First-principles data

DFT (r2SCAN) predicts that Al2GeS (I-42d) (under 6 GPa) has a volume of 20.3 Å³ per atom.
DFT (r2SCAN) gives Ti12SnSb3 (Pmmm) a volume of 18.0 Å³ per atom.